crystal  space group  functional  result
orthorhombic scandium rhodium telluride (Sc2Rh5Te)  Pbam, #55  r2SCAN  interband contribution to ε_2 at 0.5 eV 35; interband contribution to ε_2 at 0.75 eV 33; interband contribution to ε_2 at 1 eV 34; interband contribution to ε_2 at 1.25 eV 36; interband contribution to ε_2 at 1.5 eV 36; interband contribution to ε_2 at 2 eV 30
tetragonal Sr3YMg4 intermetallic  P4/mmm, #123  r2SCAN  interband contribution to ε_2 at 3 eV 6.2; interband contribution to ε_2 at 5 eV 2.3
orthorhombic Mg3NiCu2 intermetallic  Cmmm, #65  r2SCAN  interband contribution to ε_2 at 0.5 eV 69; interband contribution to ε_2 at 0.75 eV 35; interband contribution to ε_2 at 1 eV 15; interband contribution to ε_2 at 1.25 eV 12; interband contribution to ε_2 at 1.5 eV 14; interband contribution to ε_2 at 2 eV 20
orthorhombic lanthanum ruthenium phosphide (La3Ru4P4)  Immm, #71  r2SCAN  interband contribution to ε_2 at 3 eV 15; interband contribution to ε_2 at 5 eV 8.7
orthorhombic NbRh2Zn intermetallic  Pmmn, #59  r2SCAN  interband contribution to ε_2 at 0.5 eV 48; interband contribution to ε_2 at 0.75 eV 28; interband contribution to ε_2 at 1 eV 29; interband contribution to ε_2 at 1.25 eV 30; interband contribution to ε_2 at 1.5 eV 30; interband contribution to ε_2 at 2 eV 29
tetragonal ordered Hf0.25Zr0.5Ti0.25  I-4m2, #119  r2SCAN  interband contribution to ε_2 at 3 eV 14; interband contribution to ε_2 at 5 eV 7.6
orthorhombic Sc3Pt3Zn intermetallic  Cmcm, #63  r2SCAN  interband contribution to ε_2 at 0.5 eV 54; interband contribution to ε_2 at 0.75 eV 47; interband contribution to ε_2 at 1 eV 43; interband contribution to ε_2 at 1.25 eV 33; interband contribution to ε_2 at 1.5 eV 24; interband contribution to ε_2 at 2 eV 14
trigonal calcium indium germanide (CaIn2Ge2)  P-3m1, #164  r2SCAN  interband contribution to ε_2 at 0.5 eV 14; interband contribution to ε_2 at 0.75 eV 4.8; interband contribution to ε_2 at 1 eV 3.0; interband contribution to ε_2 at 1.25 eV 4.8; interband contribution to ε_2 at 1.5 eV 11; interband contribution to ε_2 at 2 eV 24
Ir2Ga  P2/m  r2SCAN  interband contribution to ε_2 at 0.5 eV 47; interband contribution to ε_2 at 0.75 eV 39; interband contribution to ε_2 at 1 eV 33; interband contribution to ε_2 at 1.25 eV 33; interband contribution to ε_2 at 1.5 eV 30; interband contribution to ε_2 at 2 eV 26
HfNi4Al3  R-3m  r2SCAN  interband contribution to ε_2 at 3 eV 12; interband contribution to ε_2 at 5 eV 11
La2ZnSi  Imm2  r2SCAN  interband contribution to ε_2 at 0.5 eV 27; interband contribution to ε_2 at 0.75 eV 41; interband contribution to ε_2 at 1 eV 39; interband contribution to ε_2 at 1.25 eV 33; interband contribution to ε_2 at 1.5 eV 30; interband contribution to ε_2 at 2 eV 25
orthorhombic RuInSn2 intermetallic  Cmcm, #63  r2SCAN  interband contribution to ε_2 at 3 eV 25; interband contribution to ε_2 at 5 eV 12
tetragonal gadolinium indium germanide (Gd2InGe2)  P4/mbm, #127  r2SCAN  interband contribution to ε_2 at 3 eV 19; interband contribution to ε_2 at 5 eV 8.1
tetragonal RhCuAl2 intermetallic  P4/mmm, #123  r2SCAN  interband contribution to ε_2 at 3 eV 11; interband contribution to ε_2 at 5 eV 7.7
hexagonal V4AlC2S  P-6m2, #187  r2SCAN  interband contribution to ε_2 at 3 eV 14; interband contribution to ε_2 at 5 eV 14
hexagonal manganese cobalt silicide (MnCoSi)  P-62m, #189  r2SCAN  interband contribution to ε_2 at 3 eV 17; interband contribution to ε_2 at 5 eV 7.0